DFT results

With r2SCAN, we obtain for Si4CGe3 (#38) a lowest optical phonon at the zone centre (negative if imaginary) of 90.96 cm⁻¹. With r2SCAN, we obtain for Sc3ZnO (P63/m) a shear modulus of 54.1 GPa, a Young's modulus of 136 GPa, a Poisson ratio of 0.26, a density of 4.30 g/cm³, a hydrostatic bulk modulus of 94.3 GPa and a universal anisotropy index of 0.52. Calculations on Y2MnSbO7 (Imma) with r2SCAN+U yield an energy above hull of 8 meV/atom, a density of 5.79 g/cm³ and a formation energy with spin-orbit coupling of -2.871 eV/atom. Calculations on Mn5Rh6Si (Immm) with r2SCAN yield a mean Bader basin volume (Mn) of 10.3 Å³, a mean Bader basin volume (Rh) of 17.0 Å³ and a mean Bader basin volume (Si) of 10.7 Å³.